Calculations on Ti3GeN in Cmcm with r²SCAN+rVV10 yield a unit-cell volume (Z = 4) of 265.4 Å³.